Compound & Symmetry & Case & Functional & V/N [Å^3/atom] \\
\hline
Ga$_6$SnSr$_{12}$ & No. 204 & - & r²SCAN & 36.6 \\
Ag$_3$O$_4$Sb & No. 76 & non-spin-polarized & r²SCAN & 13.9 \\
AlB$_2$Co$_5$Zr$_2$ & No. 127 & - & r²SCAN & 11.5 \\
PdCuSn4 & P4/mmm & - & PBEsol & 22.0 \\
NiRhV$_6$ & No. 200 & - & LDA & 12.4 \\
HgAs2 & I4122 & - & PET-OMat-S (machine-learned potential) & 27.7 \\
Mo$_4$Ta$_3$ & No. 139 & - & r²SCAN & 16.5 \\
Mg$_4$Pd$_{15}$Sn & No. 123 & - & r²SCAN & 15.4 \\